Crystal; Symmetry; Functional; Remark; Result
huntite-type holmium aluminum borate; -; r2SCAN; 4f levels left out; calculated direct band gap 6.36 eV
vanadium dioxyfluoride; P31, no. 144; HSE06; -; "calculated direct band gap 3.49 eV; calculated fundamental gap including spin–orbit effects 3.48 eV"
SnInLiSe4; I212121, no. 24; HSEsol; -; "calculated direct band gap 1.92 eV; calculated fundamental gap including spin–orbit effects 1.83 eV; density ρ 5.14 g/cm3; energy above the convex hull of competing phases 61 meV atom⁻¹"
Ir2Bi5O12; C2/m, no. 12; HSE06; -; calculated direct band gap 0.37 eV
Ti2N2BrCl; Pmm2; HSE06; -; "calculated direct band gap 1.60 eV; calculated fundamental gap including spin–orbit effects 1.60 eV"
C16H12N4O22Rb2U; P-1; HSE06; -; "calculated direct band gap 4.11 eV; calculated fundamental gap including spin–orbit effects 4.02 eV; calculated minimum vertical band gap in the presence of SOC 4.03 eV"
PuLaO2Te; I4mm, no. 107; HSE06; -; calculated direct band gap 2.39 eV
BaCmSi4N7; P63mc, no. 186; HSE06; -; "calculated direct band gap 3.84 eV; calculated fundamental gap including spin–orbit effects 3.53 eV"